Calculated properties

tetragonal In2CuAgTe4 (I-42m, tetragonal) by HSE06 hybrid DFT => calculated smallest direct band-gap energy Eg,dir 0.72 eV, calculated E_gap with SO coupling 0.48 eV